Computed values

Crystal, Space group, Functional, Remark, Result
platinum dibismuthide, #157, r2SCAN+D4, -, net magnetic moment 0.00 μB/formula unit
LiPt5Cu3, P-3m1, r2SCAN, -, M_tot 0.00 μB per formula unit
BaIn6Zn, #123, r2SCAN, -, M_tot 0.00 μB per formula unit
Cd3Ga12O24V2, #1, r2SCAN+U, the magnetic order is undecided, total spin moment 0.00 μB/formula unit
zinc tungsten oxide, #152, r2SCAN, -, net magnetic moment per f.u. 0.00 μB
Ba8BiCr7F40, #1, r2SCAN+U, the magnetic order is undecided, net magnetic moment per f.u. 3.00 μB
GeSiV, #153, r2SCAN, the magnetic order is undecided, net magnetic moment 0.30 μB/formula unit
CaCd9Co2, #191, LDA, another spin order may be lower, total magnetic moment 1.54 μB/formula unit
ReS2Ta2W, #99, r2SCAN+rVV10, -, magnetic moment 0.00 μB/formula unit
MgCo4O5, I-4, PBEsol, another spin order may be lower, magnetic moment 12.0 μB/formula unit
CdF6MnPb, #149, PBEsol+U, another spin order may be lower, magnetic moment per formula unit 5.00 μB
Cu2InNi, #160, r2SCAN, -, net magnetic moment 0.00 μB/formula unit
Ga8O5(BO4)(BO3)3, Cm, r2SCAN, -, M_tot 0.00 μB per formula unit
calcite-type zinc(II) carbonate, -, HSE06, -, total spin moment 0.00 μB per formula unit
EuZnIn2Sn, I4mm, r2SCAN+rVV10, the magnetic order is undecided, magnetic moment 6.98 μB per formula unit
V2WMoS8, P3m1, PBE, another spin order may be lower, magnetic moment per formula unit 1.57 μB
BaAg2O2, I41/amd, HSE06, -, magnetic moment 0.00 μB per formula unit
EuIn2Si2, P4mm, PBEsol, another spin order may be lower, total magnetic moment 6.87 μB/formula unit
CaLiP, #62, HSE06, -, magnetic moment 0.00 μB/formula unit
Y3In5O12, Ia-3d, r2SCAN, -, net magnetic moment per f.u. 0.00 μB
CoCu3Ni4, #123, SCAN+rVV10, another spin order may be lower, net moment per formula unit 3.89 μB
As3Si3Ti10, #189, r2SCAN, -, net magnetic moment 0.00 μB/formula unit
HfTi2, #191, r2SCAN, -, net magnetic moment per f.u. 0.00 μB
Cu6VZn5, #65, r2SCAN, -, total magnetic moment 0.00 μB/formula unit